First-principles data

According to r2SCAN+U shifted to the HSE06 gap, Bi2MnSnO6 (R3, no. 146) has an onset of direct absorption at 1 per μm of 3.63 eV, a computed onset above band gap of 0.32 eV, an onset of direct absorption at 10 per μm of 3.96 eV, a direct absorption at 589 nm of 0.00 per μm and an efficiency of an ideal solar cell 0.5 μm thick by direct absorption of 0.9 %.
According to r2SCAN meta-GGA, AgAsS2 (C2/c, no. 15) has an elastic constant (C46) of -1.5 GPa.
At the r2SCAN+rVV10 level, RbK2AgO (P4/mmm, no. 123) shows an electrons per atom (filled shells, O 2p) of 5.4 and a band centre from the valence band top (filled shells, O 2p) of -0.54 eV.
At the r2SCAN+U level, MnAlGeO5 (Pnnm, no. 58) shows a mean Bader basin volume (Mn) of 8.1 Å³, a mean Bader basin volume (Al) of 3.5 Å³, a mean Bader basin volume (Ge) of 7.4 Å³ and a mean Bader basin volume (O) of 14.9 Å³.
According to r2SCAN+rVV10 with HSE06 band edges, R3m InSe(0001) on F-43m BN(110) has a valence offset (film less substrate) of 2.07 eV and a conduction offset (film less substrate) of -2.60 eV.
At the HSE06 hybrid DFT level, TlSrSCl (R3m, no. 160) shows a computed smallest direct gap of 3.491 eV and a hole mass (harmonic mean over directions) of 0.860 m_e.
At the r2SCAN+rVV10 level, I4/mmm Na2HgO2(001) on I-42d AgInTe2(001) shows a work of separation of 0.23 J/m², a shortest distance across of 2.69 Å and an interface dipole of -1.23 eV.
At the r2SCAN meta-GGA level, Ba2Pt6GaGe (R-3m, no. 166) shows a volume of 21.9 Å³ per atom.